{"formula": "titanium tantalum oxide glass (Ti0.91Ta0.09O2.045)", "xc": "r2SCAN+rVV10", "remark": "a learned potential made the glass", "k_min(300 K) in the Cahill-Pohl model [W m⁻¹ K⁻¹]": 1.1, "high-temperature limit of the Cahill-Pohl minimum thermal conductivity [W m⁻¹ K⁻¹]": 1.3, "longitudinal sound velocity vl [km/s]": 5.80, "transverse elastic wave velocity [km/s]": 3.15}
{"formula": "AgCdGaTe3", "sg": "I-42d", "case": "temperature: 300, grain: 20", "xc": "Boltzmann equation in r2SCAN+rVV10", "κl,avg (300 K, phonon BTE, r2SCAN) [W m⁻¹ K⁻¹]": 1.54, "r2SCAN BTE phonon thermal conductivity κph in the direction of poorest heat conduction at 300 K [W m⁻¹ K⁻¹]": 1.41, "lattice thermal conductivity anisotropy ratio κ_max/κ_min at 300 K (BTE, r2SCAN)": 1.14, "mean relative phonon linewidth at 300 K (BTE, r2SCAN) [%]": 3.36, "wave-like tunneling fraction of the lattice thermal conductivity at 300 K from the Boltzmann transport equation with r2SCAN [%]": 9.30, "orientationally averaged lattice contribution to the thermal conductivity for a crystallite size of 20 nm at 300 K (vdW-corrected r2SCAN) [W m⁻¹ K⁻¹]": 0.576}
{"formula": "La2O2(O2)", "sg": "Immm", "case": "T = 300 K", "xc": "r2SCAN meta-GGA", "median phonon group velocity (heat-carrying modes, minimum-κ direction) [km/s]": 2.2, "median lifetime of heat-carrying phonons along the direction of lowest thermal conductivity [ps]": 17}
{"formula": "CaIr2P2", "sg": "P3221", "xc": "GW (G0W0 from r2SCAN)", "calculated VBM–CBM gap [eV]": 0.57}
{"formula": "ordered AlAs0.8Sb0.2", "sg": "I-4", "case": "-1.6% [001] uniaxial strain", "xc": "r2SCAN meta-GGA", "strain energy per atom [meV atom⁻¹]": 1.450, "uniaxial stress (tension positive) [GPa]": -1.180}
{"formula": "Rh7Au2", "sg": "P-31m", "xc": "SevenNet-l3i5 (machine-learned potential)", "volume per atom [Å³ per atom]": 15.2}
{"formula": "MoBr2Cl2", "sg": "C2/m", "xc": "r2SCAN+U+rVV10", "energy separation to the next valence band of the same spin [eV]": 0.10}
{"formula": "KPbMnCl5", "sg": "C2/c", "xc": "r2SCAN+U+rVV10", "electron density-of-states effective mass [m0]": 3.8, "effective density of states in the conduction band at 300 K [cm^-3]": 1.9e+20, "separation between the lowest conduction band and the next one of the same spin [eV]": 0.10, "effective mass of holes [m0]": 2.6, "hole DOS effective mass [m0]": 3.7, "300 K effective density of valence-band states NV [cm^-3]": 1.8e+20}
{"formula": "Cr2(CN2)3", "sg": "R-3c", "xc": "r2SCAN meta-GGA", "thermal pressure coefficient along the a axis at 300 K [MPa/K]": 1.3, "thermal pressure coefficient along the b axis at 300 K [MPa/K]": 1.3, "thermal pressure coefficient along the c axis at 300 K [MPa/K]": 0.13}
{"formula": "NiPbO3", "sg": "R-3", "xc": "r2SCAN meta-GGA", "heat of formation [eV atom⁻¹]": -1.06}
{"formula": "Pd4Cu5As", "sg": "C2/m", "xc": "r2SCAN meta-GGA", "zz component of the As electric-field-gradient tensor in its principal axis system [×10²¹ V/m²]": 8.58, "asymmetry parameter η of the As EFG tensor": 0.54, "magnitude of CQ(As) [MHz]": 64.5, "highest pure quadrupole resonance frequency of arsenic [MHz]": 33.8}
{"formula": "SiClF3", "sg": "Cmc21", "xc": "HSE06 hybrid DFT", "calculated VBM–CBM gap [eV]": 8.03}
{"formula": "HfVGa", "sg": "P4/nmm", "xc": "r2SCAN meta-GGA", "heat of formation [eV atom⁻¹]": -0.41}
{"formula": "CrWO4", "sg": "P-421m", "xc": "r2SCAN+U", "net magnetic moment μ [μ_B/atom]": 0.67}
{"formula": "SiAlON glass (29.1 at.% Si, 7.7 at.% Al, 49.9 at.% O and 13.3 at.% N)", "xc": "r2SCAN+rVV10", "remark": "a learned potential made the glass; this method failed its lab check; its conductivities tend to be low", "κAF(300 K) [W m⁻¹ K⁻¹]": 1.06, "thermal diffusivity at 300 K [mm²/s]": 0.541}
{"formula": "SrMg14NiO16", "sg": "P4/mmm", "xc": "r2SCAN+U", "zz component of the Sr electric-field-gradient tensor in its principal axis system [×10²¹ V/m²]": -14.0, "asymmetry parameter η of the Sr EFG tensor": 0.00, "magnitude of CQ(Sr) [MHz]": 103, "highest pure quadrupole resonance frequency of strontium [MHz]": 17.2, "zz component of the Ni electric-field-gradient tensor in its principal axis system [×10²¹ V/m²]": 2.94, "asymmetry parameter η of the Ni EFG tensor": 0.00}
{"formula": "Ce3BeCrS7", "sg": "P63", "case": "at 600 K", "xc": "r2SCAN meta-GGA", "lattice thermal conductivity κL in the a direction [W m⁻¹ K⁻¹]": 1.0, "b-direction phonon thermal conductivity kph [W m⁻¹ K⁻¹]": 1.0, "phonon thermal conductivity parallel to c [W m⁻¹ K⁻¹]": 1.9}
{"formula": "HgAl2TeSe3", "sg": "P1", "xc": "r2SCAN+rVV10", "VBM-referenced center of mass of the occupied Te 5p partial DOS [eV]": -1.79, "Se 4p orbital occupancy per atom": 4.7, "VBM-referenced center of mass of the occupied Se 4p partial DOS [eV]": -2.32}
{"formula": "C16H16I2O14Zn2", "sg": "C2", "case": "hole transport", "xc": "HSE06 + SOC", "remark": "The holes are so heavy that they may hop rather than move in bands, which the calculation assumes", "Seebeck coefficient at 900 K and a carrier concentration of 1e+18 cm⁻³ [μV K⁻¹]": 718, "Seebeck coefficient at 900 K and a carrier concentration of 1e+19 cm⁻³ [μV K⁻¹]": 520, "Seebeck coefficient at 900 K and a carrier concentration of 1e+20 cm⁻³ [μV K⁻¹]": 320, "Seebeck coefficient at 900 K and a carrier concentration of 1e+21 cm⁻³ [μV K⁻¹]": 111}
{"formula": "AgZnNi2F8", "sg": "C2/m", "xc": "r2SCAN+U", "Ag 4d orbital occupancy per atom": 9.3, "VBM-referenced center of mass of the occupied Ag 4d partial DOS [eV]": -2.44, "Zn 3d orbital occupancy per atom": 10, "VBM-referenced center of mass of the occupied Zn 3d partial DOS [eV]": -3.65, "Ni 3d orbital occupancy per atom": 8.1, "VBM-referenced center of mass of the occupied Ni 3d partial DOS [eV]": -2.32}
{"formula": "Hf3RhS6(11-20) surface", "sg": "R-3", "case": "12.1 Å thin film", "xc": "DFT (PBEsol)", "electron work function [eV]": 5.10}
{"formula": "BaYAgTe3", "sg": "Cmcm", "case": "at 300 K", "xc": "r2SCAN+rVV10", "median mean free path of heat-carrying phonons [nm]": 22, "median phonon group velocity (heat-carrying modes) [km/s]": 1.7, "median τ of heat-carrying phonons [ps]": 13}
{"formula": "Cr2RuSb6", "sg": "P21/c", "xc": "r2SCAN+rVV10", "D_calc [g cm⁻³]": 7.75, "signed distance to the hull of all other phases (positive above) [meV atom⁻¹]": 18, "E_coh [eV atom⁻¹]": 3.59}
{"formula": "La4Co2In5", "sg": "P2/m", "xc": "r2SCAN meta-GGA", "volume per atom [Å³ per atom]": 26.8}
{"formula": "K2TlGaO4", "sg": "I-4", "xc": "r2SCAN meta-GGA", "K 3p orbital occupancy per atom": 5.9, "VBM-referenced center of mass of the occupied K 3p partial DOS [eV]": -11.91, "Tl 6s orbital occupancy per atom": 0.8, "VBM-referenced center of mass of the occupied Tl 6s partial DOS [eV]": -5.03, "Tl 6p orbital occupancy per atom": 0.8, "VBM-referenced center of mass of the occupied Tl 6p partial DOS [eV]": -2.12}
{"formula": "TlAlPo2", "sg": "I4/mcm", "xc": "r2SCAN + SOC", "spin-splitting energy ΔE (VB) [meV]": 0.00, "k-linear spin-splitting coefficient of the valence band [eV Å]": 0.00, "spin-splitting energy ΔE (CB) [meV]": 0.00, "CB spin-splitting coefficient α [eV Å]": 0.00}
{"formula": "Sc6CN2", "sg": "C2/m", "xc": "r2SCAN meta-GGA", "plasma energy [eV]": 2.84, "√⟨v_F²⟩ [×10⁵ m/s]": 3.12, "interconnect figure of merit ρλ [×10⁻¹⁶ Ω m²]": 19.6, "smallest principal plasma frequency [eV]": 1.44, "maximum Drude plasma frequency [eV]": 3.67, "resistivity scaling figure of merit ρλ for the best axis [×10⁻¹⁶ Ω m²]": 11.8}
{"formula": "CsTl2Cu2F7", "sg": "I4/mmm", "xc": "r2SCAN+U", "net magnetic moment μ [μ_B/atom]": 0.00}
{"formula": "C7H7NO", "sg": "P21/c", "xc": "HSE06 hybrid DFT", "calculated VBM–CBM gap [eV]": 3.86}
{"formula": "La2Sc3Sn4", "sg": "P21/c", "xc": "r2SCAN meta-GGA", "La 5d orbital occupancy per atom": 2.2, "band center ε_5d − EF of occupied La states [eV]": -2.01, "La 4f orbital occupancy per atom": 0.1, "band center ε_4f − EF of occupied La states [eV]": -1.30, "Sc 3d orbital occupancy per atom": 1.7, "band center ε_3d − EF of occupied Sc states [eV]": -1.41}
{"formula": "HfAg3S4", "sg": "P-43m", "xc": "HSE06 hybrid DFT", "compression modulus [GPa]": 23}
{"formula": "ordered PdAl0.5Ga0.5", "sg": "P4/mmm", "case": "1:1 superlattice", "xc": "r2SCAN meta-GGA", "D_calc [g cm⁻³]": 8.965, "average distance from each atom to its closest neighbor [angstrom]": 2.644, "a-axis lattice constant [angstrom]": 3.071, "cell parameter along the c axis [angstrom]": 6.080, "average distance from Al to its 8 nearest neighbors [angstrom]": 2.637, "average distance from Ga to its 8 nearest neighbors [angstrom]": 2.664}